r²SCAN+rVV10 predicts that K2TlInI4 in P2/m has a cell volume V (8 atoms) of 340.2 Å³. r²SCANh gives Sc2Se3 in Fddd, no. 70 a volume of the conventional unit cell of 1937 Å³ and a number of formula units Z of 16. DFT (r2SCAN) predicts that Mn2Na4RhS10Sc3 in P3m1, no. 156 has a conventional cell volume of 394.6 Å³ and a number of atoms in the cell of 20. DFT (LDA) predicts that omega-phase Nb has a unit-cell volume (3 atoms) of 52.70 Å³ and a volume per atom of 17.57 Å³. PET-MAD-S 1.6 (machine-learned potential) predicts that AgGaTe3Zn in Cm, no. 8 has a cell volume (12 atoms) of 361.0 Å³. rigid-ion Morse (force field) predicts that Al2Ca3O6 in I4/mmm, no. 139 has a cell volume of 252.4 Å³, a number of atoms in the cell of 22 and a volume per atom of 11.47 Å³. DFT (r2SCAN) gives MgZrN2 in I41/amd a unit cell volume of 183.0 Å³, a number of formula units Z of 4 and a volume per atom of 11.44 Å³. PET-MAD-S 1.6 (machine-learned potential) gives C5Hf5NZr in Cm, no. 8 a unit cell volume of 299.1 Å³ and a number of formula units Z of 2. r²SCAN+U predicts that CuMn2O4 in Imma, no. 74 has a conventional cell volume (Z = 4) of 300.4 Å³ and a volume per atom of 10.73 Å³. MACE-MPA-0+D3(BJ) (machine-learned potential) predicts that BeS in P63/mmc has a conventional cell volume of 47.82 Å³ and a number of formula units Z of 2. DFT-PBEsol gives Se2Te6Ti5 in C2/m, no. 12 a conventional cell volume of 618.6 Å³, a number of formula units Z of 2 and a volume per atom of 23.79 Å³. DFT-PBE predicts that AuZn2Sn2 in Ccc2 has a cell volume V (Z = 4) of 441.3 Å³. DFT-PBEsol predicts that HfO7Sr3Ti in I4mm, no. 107 has a cell volume V of 328.1 Å³, a number of atoms in the cell of 24 and a volume per atom of 13.67 Å³. r²SCAN+rVV10 gives Cs2S in Fm-3m, no. 225 a unit cell volume (12 atoms) of 525.8 Å³. r²SCAN+U predicts that F8Ni2Yb in C2, no. 5 has a cell volume V (Z = 2) of 256.5 Å³. DFT (LDA) gives Rb6K2Nb2O9 in P-1 a volume of the conventional unit cell of 388.0 Å³, a number of atoms in the cell of 19 and a volume per atom of 20.42 Å³. CHGNet 0.3.0+D3(BJ) (machine-learned potential) gives AgCl6Cs2Sc in I4/mmm, no. 139 a cell volume of 569.7 Å³, a number of formula units Z of 2 and a volume per atom of 28.49 Å³. PBE+D3(BJ) predicts that Mo2S3Se in P3m1, no. 156 has a volume of the unit cell (6 atoms) of 107.1 Å³. DFT (r2SCAN) predicts that N6Ra in P21/m, no. 11 has a volume of the conventional unit cell (Z = 2) of 243.5 Å³. r²SCAN+rVV10 predicts that GaSeSi in R-3m, no. 166 has a volume of the conventional unit cell (hexagonal axes, 18 atoms) of 416.9 Å³. SevenNet-l3i5 (machine-learned potential) gives Se in Pbam, no. 55 (remark: doubtful: it relaxed to a cell whose proportions differ from the given one's by over 8%) a unit-cell volume of 105.8 Å³ and a number of atoms in the cell of 4. rigid-ion Morse (force field) gives ZrTiO4 in C2 (remark: doubtful) a conventional cell volume of 155.0 Å³, a number of atoms in the cell of 12 and a volume per atom of 12.91 Å³. r²SCAN+rVV10 gives Cl6Dy4O3 in P-31m, no. 162 a unit cell volume (26 atoms) of 570.4 Å³. r²SCAN+rVV10 gives BiGaO2 in P1 a cell volume V (72 atoms) of 1114 Å³. DFT (r2SCAN) predicts that Sc4N2O3 in C2/m has a cell volume V (Z = 2) of 223.1 Å³ and a volume per atom of 12.39 Å³. DFT-PBEsol gives O8Pb3Si in Cmmm, no. 65 a cell volume V (24 atoms) of 296.9 Å³ and a volume per atom of 12.37 Å³. PET-OMAD-S (machine-learned potential) predicts that CNb2 in P-3m1, no. 164 has a volume of the unit cell (Z = 1) of 41.49 Å³. r²SCAN+rVV10 gives AgCNO in Cmcm, no. 63 a volume of the conventional unit cell of 229.0 Å³ and a number of formula units Z of 4. PBE+D3(BJ) gives In4S3Se3 in P2/m, no. 10 a conventional cell volume of 239.1 Å³ and a number of formula units Z of 1. DFT (LDA) predicts that Co2NiRh in Pmm2, no. 25 has a unit cell volume (4 atoms) of 44.20 Å³. PBE+D3 predicts that NaInSe2 in R-3m has a volume of the conventional unit cell (hexagonal axes) of 287.3 Å³ and a number of atoms in the cell of 12. PET-MAD-S 1.6 (machine-learned potential) gives Ir10NbZr in C2/m, no. 12 a unit-cell volume (24 atoms) of 357.3 Å³.